DFT results

We ran PBEsol+DMFT on intermetallic Ru3Co2Cu (P3m1) and found that its γ_el is 50.712 mJ/(mol K²).
When the (100) surface plane of intermetallic RhCo8 (I4/mmm) (slab thickness = 3.7 Å) is calculated with PBEsol+DMFT, the γ_el is 217.08 mJ/(mol K²).
We ran PBEsol+DMFT on TiPtZn (Cmcm) and found that its γ_el is 4.122 mJ/(mol K²).
When intermetallic MnFe (Cmmm) ((010) in-plane biaxial strain of -1.2%) is calculated with PBEsol+DMFT, the γ_el is 14.082 mJ/(mol K²).
We ran PBEsol+DMFT on intermetallic Co2Ni3Pt5Cu6 (P1) and found that its γ_el is 135.34 mJ/(mol K²).
We ran PBEsol+DMFT on the (100) surface of Ba2CuN2 (I4/mmm) (4.0 Å film) and found that its γ_el is 3.355 mJ/(mol K²).
When the hafnium zirconium niobium sulfide Hf2ZrNbS8 (P3m1) is calculated with PBEsol+DMFT, the γ_el is 8.04 mJ/(mol K²).
We ran PBEsol+DMFT on A15 V3Pt and found that its γ_el is 21.612 mJ/(mol K²).
We ran PBEsol+DMFT on the (010) surface of HfTi2CrC4 (C2/m) (4.6 Å film) and found that its γ_el is 13.288 mJ/(mol K²).
We ran PBEsol+DMFT on intermetallic Nd2Ni2Ga (Immm) and found that its γ_el is 10.220 mJ/(mol K²).
When intermetallic Nb5Ni (Cmmm) is calculated with PBEsol+DMFT, the γ_el is 16.590 mJ/(mol K²).
We ran PBEsol+DMFT on the iron cobalt palladium phosphide FeCoPd2P2 (P-4m2) and found that its γ_el is 10.338 mJ/(mol K²).
We ran PBEsol+DMFT on sudburyite (PdSb) (P63/mmc) and found that its γ_el is 1.908 mJ/(mol K²).
We ran PBEsol+DMFT on Zr2TiCo6P6 (Fmmm) and found that its γ_el is 57.57 mJ/(mol K²).
We ran PBEsol+DMFT on intermetallic MgScTi (P3m1) (at the lattice parameters of MgScZr) and found that its γ_el is 8.928 mJ/(mol K²).
We ran PBEsol+DMFT on a thin film exposing the (100) face of cobalt selenide CoSe2 (approx. thickness 9 Å, Te instead of the outermost Se) and found that its γ_el is 6.708 mJ/(mol K²).
We ran PBEsol+DMFT on MoV2S6 (R-3) and found that its γ_el is 20.124 mJ/(mol K²).
We ran PBEsol+DMFT on the calcium cobalt nickel germanide CaCoNiGe2 (I-4m2) and found that its γ_el is 14.905 mJ/(mol K²).
We ran PBEsol+DMFT on ScCo3B2 (P6/mmm) (+1% uniaxial strain along [11-20]) and found that its γ_el is 8.670 mJ/(mol K²).
When YMn2C2 (I4/mmm) (on the lattice of YMn2B2) is calculated with PBEsol+DMFT, the γ_el is 18.830 mJ/(mol K²).
We ran PBEsol+DMFT on intermetallic Fe4Al3 (I4/mmm) and found that its γ_el is 188.23 mJ/(mol K²).
We ran PBEsol+DMFT on intermetallic Mn4Cu3Al (Immm) and found that its γ_el is 31.200 mJ/(mol K²).
When a thin film exposing the (100) face of intermetallic Rh6CoPt2 (film thickness ~11 Å, plane indexed on the ordered lattice, Ir replacing the outermost Rh atoms) is calculated with PBEsol+DMFT, the γ_el is 55.692 mJ/(mol K²).
When Nb2Ta2Co6AgIr (R3m) ((1,1) superlattice) is calculated with PBEsol+DMFT, the γ_el is 62.10 mJ/(mol K²).
We ran PBEsol+DMFT on LaNiGe (I41md) and found that its γ_el is 6.264 mJ/(mol K²).
When the vanadium nitride V2N (P4_2/mnm) is calculated with PBEsol+DMFT, the γ_el is 9.432 mJ/(mol K²).
When the niobium titanium nitride Nb2Ti3N5 (P-6m2) is calculated with PBEsol+DMFT, the γ_el is 24.40 mJ/(mol K²).
When RuVCoGa (F-43m) is calculated with PBEsol+DMFT, the γ_el is 28.828 mJ/(mol K²).
When TaCo6Cu (P4/mmm) (+1% uniaxial strain along [001]) is calculated with PBEsol+DMFT, the γ_el is 78.496 mJ/(mol K²).
We ran PBEsol+DMFT on Sc2Ni2Si (Immm) and found that its γ_el is 10.285 mJ/(mol K²).
We ran PBEsol+DMFT on La2Mn4AlGa3C2 (I4mm) and found that its γ_el is 138.6 mJ/(mol K²).
We ran PBEsol+DMFT on NaLiBa2Nb4O12 (I4/mmm) and found that its γ_el is 12.20 mJ/(mol K²).